First-principles data

formula  symmetry  theory  theoretical electronic gap Eg in the Hubbard-I treatment, where it is closed or a 4f state defines it [eV]
orthorhombic Sm3Hg5  Cmcm, orthorhombic  PBEsol with Hubbard-I f levels  0.0